Calculated properties

When ScAl4N5 (space group Imm2) is calculated with DFT-r2SCAN, the unit cell volume is 223.1 Å³ and the number of formula units Z is 2.

We ran DFT-r2SCAN on AgCd2AlS4 (space group I-42m) and found that its unit cell volume is 372.2 Å³, its number of formula units Z is 2 and its volume per atom is 23.26 Å³.

We ran r²SCAN+D3(BJ) on C26H16O2 (space group P2_1/c) and found that its unit cell volume is 843.5 Å³, its number of formula units Z is 2 and its volume per atom is 9.585 Å³.

We ran revPBE on Na2Li2SeS3 (space group P3m1) and found that its unit cell volume is 174.3 Å³, its number of formula units Z is 1 and its volume per atom is 21.78 Å³.

We ran DFT (LDA) on Zn (space group R-3m) and found that its unit cell volume (hexagonal axes, 3 atoms) is 41.19 Å³.

We ran BEEF-vdW on Ga7PAs4Sb2 (space group R3m) and found that its unit cell volume (hexagonal axes, 42 atoms) is 1070 Å³.

When β-DyAl3 is calculated with DFT-PBEsol, the unit cell volume (hexagonal axes) is 1126 Å³, the number of formula units Z is 15 and the volume per atom is 18.76 Å³.

When CdHgO2 (space group I-42d) is calculated with DFT-r2SCAN, the unit cell volume (16 atoms) is 272.2 Å³.

We ran DFT-r2SCAN on Zn3WO5 (space group P3) and found that its unit cell volume is 616.1 Å³ and its number of formula units Z is 6.

When Y3NiHfN5 (space group P-1) is calculated with DFT-r2SCAN, the unit cell volume is 253.2 Å³ and the number of formula units Z is 2.

We ran PET-OMAD-S (machine-learned potential) on Al8AsP3Sb4 (space group C2) and found that its unit cell volume is 789.0 Å³ and its number of formula units Z is 2.

We ran DFT-r2SCAN on LaRhSi3 (space group I4mm) and found that its unit cell volume (Z = 2) is 180.0 Å³.

We ran PET-MAD-S 1.6 (machine-learned potential) on Y3ScCu4 (space group Im-3m) and found that its unit cell volume is 317.6 Å³ and its number of atoms in the cell is 16.

When lead metatantalate (space group Pmma) is calculated with DFT-PBEsol, the unit cell volume (Z = 2) is 258.1 Å³.

When MnPtAg (space group I4mm) is calculated with DFT (LDA), the unit cell volume (6 atoms) is 88.21 Å³.

When CsPtTl (space group Pnma) is calculated with DFT-PBE, the unit cell volume (Z = 4) is 374.5 Å³.

We ran DFT-HSE06 on ZrVN (space group P3m1) and found that its unit cell volume (3 atoms) is 39.07 Å³.

We ran DFT-PBEsol on SrScAu2Ga2 (space group P-3m1) and found that its unit cell volume is 126.4 Å³ and its number of formula units Z is 1.

We ran HSE12+SOC on Ta3Zr3CN2 (space group P3m1) and found that its unit cell volume (9 atoms) is 132.4 Å³ and its volume per atom is 14.71 Å³.

When Ac2SiCl2 (space group P-3m1) is calculated with rev-vdW-DF2, the unit cell volume (5 atoms) is 155.5 Å³.

When Cu2ZnGa2Se3S2 (space group Cm) is calculated with DFT-PBEsol, the unit cell volume is 407.0 Å³, the number of formula units Z is 2 and the volume per atom is 20.35 Å³.

When Sc4GaTe3 (space group P2/c) is calculated with DFT-r2SCAN, the unit cell volume is 394.9 Å³, the number of formula units Z is 2 and the volume per atom is 24.68 Å³.

When rammelsbergite (nickel diarsenide) (space group Pnnm) is calculated with DFT-PBEsol, the unit cell volume is 95.94 Å³ and the number of formula units Z is 2.

When CaHfIr (space group P4/nmm) is calculated with DFT (LDA), the unit cell volume is 138.1 Å³ and the number of atoms in the cell is 6.

We ran DFT (LDA) on BaAg2Sn3 (space group P6/mmm) and found that its unit cell volume (Z = 1) is 153.7 Å³ and its volume per atom is 25.61 Å³.

We ran vdW-DF2 on HgSbP (space group P3m1) and found that its unit cell volume (Z = 1) is 106.4 Å³.

We ran DFT-PBE on K2GeBr6 (space group P4/mnc) and found that its unit cell volume (18 atoms) is 594.0 Å³ and its volume per atom is 33.00 Å³.

When Fe2CoPd9 (space group P4/mmm) is calculated with BEEF-vdW, the unit cell volume is 179.9 Å³ and the number of atoms in the cell is 12.

When Ba4SrGe2N6 (space group Cc) is calculated with DFT-r2SCAN, the unit cell volume (52 atoms) is 1022 Å³.

We ran rVV10 on Au3AlGa2S3Se3 (space group Cm) and found that its unit cell volume (Z = 2) is 559.2 Å³.

We ran DFT-r2SCAN on YGaSn2 (space group P4/mmm) and found that its unit cell volume is 94.96 Å³ and its number of atoms in the cell is 4.

We ran vdW-DF-cx on TaW2Te6 (space group Cm) and found that its unit cell volume is 449.5 Å³ and its number of atoms in the cell is 18.